Computed values

Within r²SCAN, YAu₃Al₂ in Cmmm is found to have a plasma energy ħω_p of 5.59 eV, an rms Fermi velocity ⟨v_F²⟩^(1/2) of 8.08 ×10⁵ m/s, a product of electrical resistivity ρ and carrier mean free path λ of 13.6 ×10⁻¹⁶ Ω m², a smallest intraband plasma frequency of 5.26 eV, a Drude plasma energy (maximum over directions) of 5.84 eV and a resistivity × MFP along the best axis of 13.1 ×10⁻¹⁶ Ω m².